First-principles data

rock-salt zirconium(III) nitride; DFT-r2SCAN; TCR at 300 K 0.42 % per K; ρ(77 K) 1.4 micro-ohm cm; resistivity of a 8 nm nanowire along the most favorable of the three axes at 300 K 21 micro-ohm cm; 300 K current-weighted mean free path of conduction electrons 4.8 nm; Drude momentum relaxation time at 300 K 4.3 fs; κ_el at 300 K from the Wiedemann–Franz relation 51 W/mK